Computed values

Calculations on M'-YTaO4 (P2/c) with r2SCAN yield a unit cell volume of 147.2 Å³ and a number of atoms in the cell of 12.
Calculations on trigonal AlGa7As4Sb4 (P3m1) with r2SCAN yield a volume of the unit cell of 414.2 Å³ and a number of formula units Z of 1.
Calculations on monoclinic Cu2SnHfO4 (Cm) with rev-vdW-DF2 yield a unit cell volume (Z = 2) of 217.9 Å³.
With r2SCAN, we obtain for trigonal Mn3Fe2Pt (P3m1) (remark: not the ground state) a unit-cell volume (Z = 1) of 85.36 Å³.